{"formula": "Y3Ni2Zn9", "sg": "Immm", "xc": "r2SCAN", "conventional cell volume [Å³]": 469.0, "number of formula units Z": 2}
{"formula": "WRu2Pt", "sg": "Amm2", "xc": "mBEEF", "conventional cell volume [Å³]": 226.3, "number of formula units Z": 4, "volume per atom [Å³]": 14.15}
{"formula": "Mg₂WPd₉", "sg": "P4/mmm", "xc": "r2SCAN", "conventional cell volume [Å³]": 181.1, "number of atoms in the cell": 12, "volume per atom [Å³]": 15.09}
{"formula": "LaCo2BC", "sg": "I4mm", "xc": "r2SCAN", "conventional cell volume (10 atoms) [Å³]": 126.1}
{"formula": "La₅Au", "sg": "P4/mmm", "xc": "PBEsol", "conventional cell volume [Å³]": 185.7, "number of formula units Z": 1, "volume per atom [Å³]": 30.95}
{"formula": "rock salt titanium carbide", "sg": "Fm-3m", "xc": "MEAM (force field)", "conventional cell volume (8 atoms) [Å³]": 86.35}
{"formula": "InGaPSb", "sg": "R3m", "xc": "PET-OMat-S (machine-learned potential)", "conventional cell volume (hexagonal axes, 12 atoms) [Å³]": 341.2}
{"formula": "SnSi3Ge6", "sg": "Cm", "xc": "CAM-B3LYP", "conventional cell volume (20 atoms) [Å³]": 459.1}